Calculated properties

We ran r²SCAN on Ca3La (P4/nmm) and found that its net spin moment is 0.00 μ_B/atom. When Sr3YFeO6 (R-3c) is calculated with r2SCAN+U, the net spin moment is 0.00 μ_B/atom. We ran r²SCAN on ZnPdScF7 (P-1) and found that its formation energy ΔEcp relative to the most competing phases is 52 meV atom⁻¹ and its cohesive energy is 4.43 eV/atom. When Mo4ZnAlC2 (P-6m2) is calculated with r²SCAN, the average atomic basin volume of molybdenum from Bader analysis is 15.0 Å³, the average atomic basin volume of zinc from Bader analysis is 15.4 Å³, the average atomic basin volume of aluminum from Bader analysis is 12.4 Å³ and the average atomic basin volume of carbon from Bader analysis is 9.0 Å³.